{"formula": "ThP2S6", "sg": "P42/m", "xc": "r²SCAN+rVV10", "bandgap pressure coefficient αP [meV/GPa]": 36.1, "calculated volumetric deformation potential of the energy gap [eV]": -0.75, "calculated direct-gap volume deformation potential aV [eV]": -1.45, "incompressibility K [GPa]": 20.9}